dielectric-dependent PBE0 run on amorphous Sc0.8Al0.2O1.5 on GaN (remark: a learned potential made the glass) finished: calculated insulator bandgap E_g = 6.037 eV
r2SCAN run on CoRhPt₆ in P4/mmm, No. 123 finished: lightness (L*) = 88, CIE a* = 0.00, CIELAB yellow-blue coordinate b* = 1, colour coordinate C* (CIELAB) = 1
r2SCAN shifted to the HSE06 gap + spin-orbit coupling run on Bi₂S₂BrCl in Pmm2, No. 25 finished: calculated onset–gap separation (E_onset − E_gap) = 0.26 eV, E_onset (direct absorption, α = 10/μm) = 1.81 eV, photovoltaic efficiency limit of a 0.5 μm film from direct optical transitions = 23.4 %
r2SCAN+rVV10 run on Sr₅BiP₂ in I4/mcm, No. 140 finished: elastic tensor component C11 = 75.2 GPa, elastic tensor component C12 = 22.9 GPa, elastic tensor component C13 = 17.9 GPa, elastic tensor component C33 = 63.4 GPa, elastic tensor component C44 = 26.0 GPa, elastic tensor component C66 = 34.3 GPa
r2SCAN+U run on BaCaFe₄O₇ in Cc, No. 9 finished: effective mass of electrons = 26.00 m_e
r2SCAN+rVV10 run on 2D heterostructure MoSe₂/ZrS₂ finished: adhesion energy = 15.53 meV Å⁻², interfacial distance = 3.429 angstrom, interlayer dipole step = -0.096 eV
LDA run on AgInGa₅ in P4/mmm, No. 123, -1.2% isotropic strain within the (110) plane finished: electronic DOS in a window of about ±0.2 eV centered on the Fermi energy = 0.397 states/eV per atom
PBEsol run on Mn2Au3 in I4/mmm, +2% biaxial strain in the (001) plane finished: volume = 16.2 Å3/atom
r2SCAN+rVV10 shifted to the HSE06 gap run on Bi₂Se₄Cl₇ in P1̄, No. 2 finished: 589 nm refractive index for polarization 24° off the c-axis = 1.85, n (λ = 589 nm, E at 24° to a) = 2.17, index of refraction at 21° to the b-axis for a wavelength of 589 nm = 2.48
r2SCAN run on half-Heusler MnNiSb in F-43m finished: imaginary part of the interband dielectric function at 0.5 eV = 22, imaginary part of the interband dielectric function at 0.75 eV = 8.0, imaginary part of the interband dielectric function at 1 eV = 3.0, imaginary part of the interband dielectric function at 1.25 eV = 1.8, imaginary part of the interband dielectric function at 1.5 eV = 4.5, imaginary part of the interband dielectric function at 2 eV = 9.6
r2SCAN run on TiNb₁₄Cr in Cmmm, No. 65 finished: occupation n_3d per Ti atom = 2.8, centre of gravity of the occupied Ti 3d states with respect to the Fermi energy = -1.34 eV, occupation n_4d per Nb atom = 4.3, centre of gravity of the occupied Nb 4d states with respect to the Fermi energy = -1.69 eV, occupation n_3d per Cr atom = 4.9, centre of gravity of the occupied Cr 3d states with respect to the Fermi energy = -2.01 eV
r2SCAN run on Ta3Sb(PO4)6 in R3 finished: elastic tensor component C15 = 2.9 GPa
PBEsol run on AlBN₂ in Pmn2₁, No. 31, +1% isotropic strain within the (100) plane finished: volume = 8.1 Å3/atom
r2SCAN+U run on CaFe₂Ti₂(PO₄)₆ in R3, No. 146 finished: distance to the convex hull = 53 meV/atom, volumetric mass density = 3.10 g/cm3
PBEsol run on Y₃ScC₂Te₂ in P3m1, No. 156 finished: electronic DOS in a window of about ±0.2 eV centered on the Fermi energy = 0.229 states/eV per atom, isotropic shear modulus μ (Hill approximation) = 59.24 GPa, E_VRH = 147.6 GPa, elastic constant C11 = 159.4 GPa, elastic constant C12 = 55.13 GPa, elastic constant C13 = 65.18 GPa
HSE06 run on 8H-ZnS in P63mc, +2.4% biaxial strain in the (11-20) plane, other dimensions held finished: calculated band-gap energy = 3.02 eV [experiment: unstrained ZnS (8H, P63mc): band gap = 3.83 eV]